Simulation summary

| Formula | Space group | Method | Ratio of the second-largest to the largest principal plasma energy | Planar-surface α_s [%] | Luminous transmittance in daylight (10 nm film) [%] | LSPR quality factor −ε′/ε″ (λ = 633 nm) | Optical reflectivity at a wavelength of 633 nm [%] | Variation of reflectance R with polarisation at 633 nm [points] |
|---|---|---|---|---|---|---|---|---|
| Pa2Fe3Co | Cm | r2SCAN | 0.73 | 40 | 16 | 0.00 | 58 | 7 |